Task: estimate the r2SCAN meta-GGA result for orthorhombic Mo1 N3 Sc1 (Cmcm) (lattice fixed to that of YMoN$_{3}$) (remark: without LO-TO splitting).
Answer: highest optical phonon frequency at Γ 875 cm⁻¹

Q: What does r2SCAN meta-GGA give for triclinic Al1 Na1 O8 Si3 (P$\bar{1}$) (remark: without LO-TO splitting)?
A: The highest optical phonon frequency at Γ is 1167 cm⁻¹.

Q: What does MACE-MPA-0 (machine-learned potential) give for tetragonal Ni4 P2 Ta1 (P4$_{2}$/mnm) (remark: without LO-TO splitting)?
A: The highest optical phonon frequency at Γ is 397 cm⁻¹.

Task: estimate the r2SCAN meta-GGA result for gamma′-TaCo$_{3}$ (remark: without LO-TO splitting).
Answer: highest optical phonon frequency at Γ 278 cm⁻¹

Task: estimate the MACE-MPA-0 (machine-learned potential) result for tetragonal Ni1 Ta2 V1 (P4/mmm) (remark: without LO-TO splitting).
Answer: highest optical phonon frequency at Γ 200 cm⁻¹

Q: What does DFT (PBEsol) give for monoclinic ordered Cd$_{0.25}$Zn$_{0.75}$Se$_{0.5}$Te$_{0.5}$ (Cm) (remark: without LO-TO splitting)?
A: The highest optical phonon frequency at Γ is 210 cm⁻¹.

Q: What does PET-OMAD-S (machine-learned potential) give for trigonal Be1 Cd1 H1 P1 (P3m1) (remark: without LO-TO splitting)?
A: The highest optical phonon frequency at Γ is 1323 cm⁻¹.

Task: estimate the r2SCAN meta-GGA result for A15 Ta3Au (Pm-3n) (+1% uniaxial strain along [001]) (remark: without LO-TO splitting).
Answer: highest optical phonon frequency at Γ 224 cm⁻¹

Q: What does rVV10 give for trigonal Hf2 S3 Se3 Zr1 (P3m1) (under 1 GPa pressure) (remark: without LO-TO splitting)?
A: The highest optical phonon frequency at Γ is 314 cm⁻¹.

Task: estimate the r2SCAN+rVV10 result for CuIn3Se5 (P1) (remark: without LO-TO splitting).
Answer: highest optical phonon frequency at Γ 231 cm⁻¹

Q: What does PET-OMat-S (machine-learned potential) give for ZrNiSi2 (P4/nmm) (remark: without LO-TO splitting)?
A: The highest optical phonon frequency at Γ is 376 cm⁻¹.

Task: estimate the r2SCAN+rVV10 result for Hg2O(NO3) (P21/c) (remark: without LO-TO splitting).
Answer: highest optical phonon frequency at Γ 1393 cm⁻¹

Task: estimate the DFT-LDA result for orthorhombic I1 Se1 Y1 (Pmmn) (-1% isotropic strain within the (001) plane) (remark: without LO-TO splitting).
Answer: highest optical phonon frequency at Γ 219 cm⁻¹

Task: estimate the r2SCAN meta-GGA result for rhombohedral As3 K1 O12 Sn2 (R$\bar{3}$c) (remark: has imaginary modes; without LO-TO splitting).
Answer: highest optical phonon frequency at Γ 1011 cm⁻¹

Q: What does r2SCANh give for orthorhombic O4 Po1 Ti1 (Pnna) (remark: without LO-TO splitting)?
A: The highest optical phonon frequency at Γ is 784 cm⁻¹.

Task: estimate the r2SCAN+rVV10 result for Ca(PF6)2 (P-4m2) (remark: has imaginary modes; without LO-TO splitting).
Answer: highest optical phonon frequency at Γ 932 cm⁻¹